Calculated properties

Tl2ThBr4Cl2 in C2/m was studied in r2SCAN+rVV10, where its occupation n_4p per Br atom equals 5.3, its DOS-weighted average of E − E_VBM over occupied Br 4p states equals -1.10 eV, its occupation n_3p per Cl atom equals 5.4 and its DOS-weighted average of E − E_VBM over occupied Cl 3p states equals -1.58 eV.
ScSeO3Cl in P21/m was studied in SevenNet-l3i5 (machine-learned potential), where its Θ_D (elastic) equals 323.9 K.
Within DFT (r2SCAN), La4Pd5Pt2 in P2/m is found to have a 11 component of the elastic stiffness tensor in Voigt notation of 140 GPa, a 12 component of the elastic stiffness tensor in Voigt notation of 73.4 GPa, a 13 component of the elastic stiffness tensor in Voigt notation of 76.4 GPa, a 22 component of the elastic stiffness tensor in Voigt notation of 135 GPa, a 23 component of the elastic stiffness tensor in Voigt notation of 80.7 GPa and a 33 component of the elastic stiffness tensor in Voigt notation of 134 GPa.
Within DFT (r2SCAN), Ag8InGa2 in C2/m is found to have a maximum ρλ over the transport axes of 12.0 ×10⁻¹⁶ Ω m².